Computed values

r2SCAN meta-GGA gives LiLa2HO3 (Immm) an average Li vibrational frequency ωav of 447 cm-1, an average La vibrational frequency ωav of 137 cm-1, an average O vibrational frequency ωav of 323 cm-1 and an average H vibrational frequency ωav of 1025 cm-1.
r2SCAN meta-GGA gives NiRu4Ir (Amm2) a width of the energy range where the principal components of Re ε differ in sign of 0.00 eV and a mean ε2 over 800–2500 nm (interband only, no Drude term) of 90.
HSE06 hybrid DFT predicts that CaSiF6·2H2O (P21/c) has a calculated minimum direct energy gap of 8.98 eV and a bandgap calculated with spin–orbit coupling (SOC) of 8.95 eV.
r2SCAN meta-GGA gives SrZnAs2O7 (P21/c) (absolute temperature 300 K) a frequency at which the normalised accumulated lattice thermal conductivity for 100 nm crystallites reaches 50% of 52 cm-1 and a frequency at which the normalised accumulated lattice thermal conductivity for 100 nm crystallites reaches 90% of 153 cm-1.
r2SCAN meta-GGA predicts that SrY2Sn9 (P4/mmm) has a Fermi-level DOS projected onto Sr 4d orbitals (per eV per Sr atom) of 0.26, a Fermi-level DOS projected onto Y 4d orbitals (per eV per Y atom) of 0.57, a Fermi-level DOS projected onto Sn 5s orbitals (per eV per Sn atom) of 0.088 and a Fermi-level DOS projected onto Sn 5p orbitals (per eV per Sn atom) of 0.42.
r²SCAN+rVV10 predicts that Nb(110) (Im-3m) grown on NbAs(001) (I41md) has a shortest nearest-neighbor distance across the interface of 2.54 Å.
r²SCAN+U gives Sr2MnAlO5 (Ima2) a total magnetic moment per atom of 0.00 Bohr magnetons per atom.
r²SCAN+rVV10 gives ordered Mg0.5Cd0.5Te (P3m1) a C11 of 58.6 GPa, a C12 of 33.9 GPa, a C13 of 27.6 GPa, a C33 of 66.7 GPa, a C44 of 10.8 GPa and a C14 of 0.0 GPa.
r²SCAN+rVV10 gives a (100)-oriented copper aluminum selenide surface (P42/m) (top layer a half layer of Cu, then Se) an outward displacement of the outermost Cu atoms relative to the slab centre of -1.42 Å.
DFT (PBEsol) gives Ag(Pt) in MoPtPdNi (P4mm) (site fraction 1/8) a length of lattice vector a of 2.715 Å, a unit-cell edge length c of 7.476 Å, an average distance from the impurity site to the 12 nearest atoms of 2.773 Å and a relative change in volume per atom of 0.262 %.
r²SCAN+D3(BJ) gives ordered Zr0.5Ti0.5PtSi (P-4m2) (-2.4% (100) biaxial strain) (remark: doubtful) a mean electronic dielectric constant ε∞ of 15.63 and a polarization-averaged long-wavelength refractive index of 3.954.
HSE12s+SOC gives the (010) surface of NbWMo4 (Cmm2) (8.9 Å film) (remark: doubtful: it includes the strain energy of another functional's geometry) a surface energy σ of 3.29 J m-2.
Experiment gives MnSe2O5 (ZnSe2O5 type, Pbcn) a density of 4.2 g/cm³ (single crystal). r²SCAN+U predicts that MnSe2O5 (C2/c) has a shear modulus of 23.7 GPa, a Young's modulus of 60.3 GPa, a Poisson's ratio of 0.27, a mass density of 4.27 g/cm^3, a bulk modulus under hydrostatic loading of 37.6 GPa and an elastic anisotropy index Aᵁ of 1.8.
r2SCAN meta-GGA gives NiGaCr4Se8 (F-43m) (absolute temperature 600 K) a wavenumber below which vibrational modes carry 50% of the heat current of 48 cm-1 and a wavenumber below which vibrational modes carry 90% of the heat current of 112 cm-1.
r2SCAN meta-GGA gives a (150)-oriented VNiB surface (Cmcm) (NM calculation) a surface energy σ of 3.15 J m-2.
r2SCAN meta-GGA predicts that Mn2Au5 (C2/m) has a bandgap calculated with spin–orbit coupling (SOC) of 0.00 eV.
r2SCAN meta-GGA predicts that samarium orthoborate (P-1) (absolute temperature 600 K) has a lattice thermal conductivity along the a axis of 1.9 W/(m·K), a lattice thermal conductivity along the b axis of 1.9 W/(m·K) and a c-axis phonon thermal conductivity kph of 1.9 W/(m·K).
r2SCAN meta-GGA gives a (010)-oriented alpha-plumbic oxide surface (Pbcn) (top layer 2 O, then Pb) a mean tensile surface stress (τ11 + τ22)/2 of 1.9 N/m.
DFT (PBEsol) gives CaAu5Ga2 (Immm) a frequency of the lowest Γ-point optical mode (negative values denote imaginary frequencies) of 25.58 cm-1.
r2SCAN meta-GGA predicts that VFeCo (I4mm) has a spontaneous magnetization of 0.94 T and a Fermi-level spin polarization of -47 %.
r2SCAN meta-GGA predicts that lithium indium pyrophosphate (P21) (absolute temperature 300 K) has a lattice thermal conductivity κL of 2.8 W/(m·K), a lattice thermal conductivity without isotope scattering of 2.8 W/(m·K), a κ_lat (grain size 100 nm) of 1.9 W/(m·K), a lattice heat diffusivity of 1.3 mm²/s, a ρc_v of 2.13 MJ/(m³ K) and a heat-capacity-weighted anharmonic linewidth (% of frequency) of 2.7.
r2SCAN meta-GGA predicts that ordered Sr1.5Ca1.5Ru2O7 (P1) has a total magnetic moment per atom of 0.33 Bohr magnetons per atom.
r2SCAN meta-GGA predicts that C6H6BFO2 (P21/c) (-1% (010) biaxial strain) has a hole eff. mass (directional harmonic avg.) of 3.760 m0.
r²SCAN+rVV10 gives CdIn2SnBr6 (P4mm) an E(VB) − E(VB−1) of 1.49 eV.